Calculated properties

With r2SCAN+rVV10, we obtain for AlNS2Cl4 (space group #62) a conduction-band effective mass of 8.00 mₑ.
With r2SCAN meta-GGA, we obtain for Ni9Al2Sb (space group #123) a relative change in magnetic moment per unit volumetric strain, (dM/M)/(dV/V) of 1.90 and an inverse volume compressibility of 197 GPa.